* AuInMgS2 in P21/m: r2SCAN+rVV10 unit cell volume 1438 Å³, number of formula units Z 14
* C3Li2Sn2 in R3m: PBE+D3 cell volume (hexagonal axes) 300.3 Å³, number of formula units Z 3
* CaCo2CuF8 in Cmmm: r2SCAN+U unit cell volume 304.3 Å³, number of atoms in the cell 24
* BaMg3 in P63/mmc: SevenNet-0 (machine-learned potential) unit cell volume (8 atoms) 261.8 Å³, volume per atom 32.72 Å³
* Hf4N5Ti in I4/m: PET-OMAD-S (machine-learned potential) unit cell volume 220.0 Å³, number of formula units Z 2, volume per atom 11.00 Å³
* Al3Y5 in P63/mcm: r2SCAN volume of the unit cell 441.3 Å³, number of atoms in the cell 16
* AgBCd2Se4 in I-4: r2SCANh volume of the unit cell 380.0 Å³, number of atoms in the cell 16
* LaAuGe in P63mc: PET-MAD-S 1.6 (machine-learned potential) (remark: doubtful) unit-cell volume (6 atoms) 143.2 Å³
* Br6Li4Mg in Cc: r2SCAN+rVV10 unit cell volume 1150 Å³, number of formula units Z 4
* LuIr in P63/mmc: PET-OMat-S (machine-learned potential) unit-cell volume (4 atoms) 87.70 Å³, volume per atom 21.92 Å³
* CoNiSi6V in I4mm: PBE volume of the unit cell (Z = 2) 247.3 Å³
* CsCu2F7 in P4/mmm: r2SCAN unit-cell volume 145.9 Å³, number of formula units Z 1, volume per atom 14.59 Å³
* C2H3CdCl2N3S in P21/c: r2SCAN+rVV10 unit cell volume (Z = 4) 684.5 Å³
* AlPd2Sr in R-3m: PBEsol unit cell volume (hexagonal axes, 12 atoms) 258.2 Å³
* NaB3O5 in C2221: r2SCAN+rVV10 unit cell volume (36 atoms) 343.1 Å³
* AuCeOS in Cmme: SevenNet-0 (machine-learned potential) unit cell volume (Z = 4) 292.7 Å³
* AlN2RuTi4 in P-6m2: PET-MAD-S 1.6 (machine-learned potential) volume of the unit cell 101.3 Å³, number of atoms in the cell 8, volume per atom 12.67 Å³
* thallium monochloride in Cmcm: r2SCAN+rVV10 cell volume 234.9 Å³, number of atoms in the cell 8, volume per atom 29.36 Å³
* CaMgSe3Sr in C2/c: CAM-B3LYP unit cell volume 626.8 Å³, number of atoms in the cell 24
* C7MgSi7 in P3m1: PBEsol volume of the conventional unit cell (Z = 1) 165.4 Å³
* δ-molybdenum mononitride in P63mc: r2SCAN volume of the conventional unit cell 160.7 Å³, number of atoms in the cell 16, volume per atom 10.04 Å³
* CuF6FrSc in Imma: r2SCAN unit cell volume (36 atoms) 601.6 Å³
* Hf3Se10V2 in P-3m1: PBE+D3(BJ) unit cell volume 331.2 Å³, number of formula units Z 1
* Al6NP3Sb2 in P3m1: r2SCAN conventional cell volume (Z = 1) 257.1 Å³
* Ag2LiPO4 in I-4: r2SCAN+D4 cell volume V 192.2 Å³, number of formula units Z 2, volume per atom 12.02 Å³
* Al2CaLa5 in Amm2: r2SCAN volume of the conventional unit cell 496.8 Å³, number of atoms in the cell 16
* CsRb2NbSe3Te in Cm: LDA cell volume 569.0 Å³, number of atoms in the cell 16
* Na5Cl4Br in C2/m: PBEsol unit-cell volume (20 atoms) 455.7 Å³
* rock-salt europium sulphide: LDA unit-cell volume (Z = 4) 180.7 Å³, volume per atom 22.59 Å³
* Br6Tl5 in C2/m: r2SCAN+rVV10 unit cell volume (Z = 2) 792.0 Å³
* GeTeH2 in Cm: r2SCAN+rVV10 unit cell volume 196.3 Å³, number of formula units Z 2
* InLi2Pr in Fm-3m: PBEsol cell volume (Z = 4) 334.4 Å³